When magnesium mercury oxide (MgHg4O5) [I4/m, No. 87] is calculated with N12, the cell volume V is 276.2 Å³ and the number of formula units Z is 2.